DFT results

formula, symmetry, expt., functional, result
orthorhombic Fe2CuGe2, #51, -, r2SCAN meta-GGA, shear modulus 71.8 GPa; Young's modulus 179 GPa; Poisson ratio 0.25; density 7.88 g/cm³; hydrostatic bulk modulus 119 GPa; universal anisotropy index 0.41
tetragonal Nd7ThB48, #123, -, r2SCAN meta-GGA, shear modulus 122 GPa; Young's modulus 299 GPa
tetragonal Ta5Te2, #139, -, r2SCAN+rVV10, shear modulus 34.5 GPa; Young's modulus 89.9 GPa; Poisson ratio 0.30; density 13 g/cm³; hydrostatic bulk modulus 65.2 GPa; universal anisotropy index 4.5
orthorhombic Ca2Ni2Au, #71, -, r2SCAN meta-GGA, shear modulus 31.2 GPa; Young's modulus 82.5 GPa; Poisson ratio 0.32; density 6.82 g/cm³; hydrostatic bulk modulus 75.0 GPa; universal anisotropy index 0.81
monoclinic SrFeP2O7, #14, -, r2SCAN+U, shear modulus 39 GPa; Young's modulus 98 GPa
triclinic VBr3, #2, VBr3 (R-3): density = 4.41 g/cm³ (X-ray density), r2SCAN+U+rVV10, shear modulus 11.6 GPa; Young's modulus 28.8 GPa; Poisson ratio 0.24; density 4.39 g/cm³; hydrostatic bulk modulus 17.1 GPa; universal anisotropy index 2.1
orthorhombic GdNiAl4, #63, -, r2SCAN meta-GGA, shear modulus 66 GPa; Young's modulus 162 GPa
orthorhombic BaTeSe3, #62, -, r2SCAN+rVV10, shear modulus 15.0 GPa; Young's modulus 38.4 GPa; Poisson ratio 0.28; density 5.33 g/cm³; hydrostatic bulk modulus 28.3 GPa; universal anisotropy index 0.83
cubic YScRh2, #225, -, r2SCAN meta-GGA, shear modulus 42.1 GPa; Young's modulus 114 GPa; Poisson ratio 0.35; density 7.72 g/cm³; hydrostatic bulk modulus 131 GPa; universal anisotropy index 0.00
monoclinic Pt3AlSi5, #15, -, r2SCAN meta-GGA, shear modulus 43.7 GPa; Young's modulus 121 GPa; Poisson ratio 0.38; density 8.70 g/cm³; hydrostatic bulk modulus 169 GPa; universal anisotropy index 1.4
tetragonal TaZn2Ga4, #139, -, r2SCAN meta-GGA, shear modulus 64.9 GPa; Young's modulus 162 GPa; Poisson ratio 0.25; density 8.38 g/cm³; hydrostatic bulk modulus 107 GPa; universal anisotropy index 0.16
PrVO3, P21/c, -, r2SCAN+U, shear modulus 78 GPa; Young's modulus 206 GPa
Sc3Ga4, Immm, -, r2SCAN meta-GGA, shear modulus 54.9 GPa; Young's modulus 135 GPa; Poisson ratio 0.23; density 5.26 g/cm³; hydrostatic bulk modulus 78.5 GPa; universal anisotropy index 1.7
IrZnGa2, Cmcm, -, r2SCAN meta-GGA, shear modulus 56.9 GPa; Young's modulus 150 GPa; Poisson ratio 0.32; density 10.9 g/cm³; hydrostatic bulk modulus 131 GPa; universal anisotropy index 1.0
monoclinic MnAu2F8, #14, -, r2SCAN+U, shear modulus 12.0 GPa; Young's modulus 30.4 GPa; Poisson ratio 0.27; density 6.15 g/cm³; hydrostatic bulk modulus 21.3 GPa; universal anisotropy index 1.5
double perovskite Bi2NiMnO6, #14, -, r2SCAN+U, shear modulus 68.5 GPa; Young's modulus 177 GPa; Poisson ratio 0.29; density 8.99 g/cm³; hydrostatic bulk modulus 133 GPa; universal anisotropy index 0.56